{"formula": "VS2", "sg": "I-42d", "xc": "time-dependent r²SCAN", "main EELS peak energy (TDDFT) [eV]": 20.6}